DFT results

Q: What does PBE give for BiAsAl2O6 (space group No. 6)?
A: The unit-cell volume (10 atoms) is 116.7 Å³.

Task: estimate the PBEsol result for Ti2NbC2 (space group No. 15).
Answer: unit-cell volume 245.0 Å³ and number of formula units Z 4

Task: estimate the LDA result for RbHfBr3 (space group No. 194).
Answer: unit-cell volume (Z = 2) 280.1 Å³

Q: What does r2SCAN give for LiCdGa (space group No. 187)?
A: The unit-cell volume (Z = 1) is 55.86 Å³.

Q: What does r2SCAN+rVV10 give for AgVTe4 (space group No. 12)?
A: The unit-cell volume (Z = 2) is 331.1 Å³.

Q: What does r2SCAN+rVV10 give for AgSb2As (space group No. 99)?
A: The unit-cell volume (4 atoms) is 95.44 Å³.

Task: estimate the r2SCAN result for ZnGa2GeN4 (space group No. 36).
Answer: unit-cell volume (Z = 4) 362.9 Å³

Task: estimate the r2SCAN result for Rb2Pt(CN)4 (space group Imma).
Answer: unit-cell volume 928.8 Å³ and number of formula units Z 4

Task: estimate the r2SCAN+rVV10 result for GeAs2S5 (space group No. 2).
Answer: unit-cell volume 1548 Å³ and number of formula units Z 8

Task: estimate the PET-MAD-S 1.6 (machine-learned potential) result for SrPdCl6 (space group No. 166) (remark: doubtful: it relaxed to a cell whose proportions differ from the given one's by over 8%).
Answer: unit-cell volume (hexagonal axes) 718.4 Å³, number of atoms in the cell 24 and volume per atom 29.93 Å³

Task: estimate the r2SCAN result for InAl3P2Sb2 (space group No. 5).
Answer: unit-cell volume (16 atoms) 412.5 Å³

Q: What does r2SCAN+U give for zinc manganite (space group No. 88)?
A: The unit-cell volume (28 atoms) is 300.2 Å³.